Computed values

* BeHgGe2P4 in I-4: hybrid DFT (HSE06) unit cell volume (Z = 2) 316.0 Å³
* Sr₃TiFeO₆ in R3̄c: PBE+U unit cell volume (hexagonal axes, Z = 6) 919.4 Å³, volume per atom 13.93 Å³
* Sc₄Bi₃Sb in P2/c: r2SCAN+rVV10 volume of the conventional unit cell 421.8 Å³, number of formula units Z 2
* Pt₈Al in I4/mmm: EAM (force field) unit-cell volume 270.7 Å³, number of atoms in the cell 18, volume per atom 15.04 Å³
* CsYS₂ in P6₃/mmc: SevenNet-l3i5 (machine-learned potential) volume of the conventional unit cell (Z = 2) 236.7 Å³, volume per atom 29.58 Å³
* monteponite (cadmium oxide): DFT-PBEsol unit-cell volume (8 atoms) 104.3 Å³
* BaCuGaP₂ in I4̄m2: DFT-PBEsol conventional cell volume (Z = 2) 198.7 Å³, volume per atom 19.87 Å³
* Lu2Co15Cd2 in R-3m: DFT (r2SCAN) cell volume (hexagonal axes) 751.3 Å³, number of formula units Z 3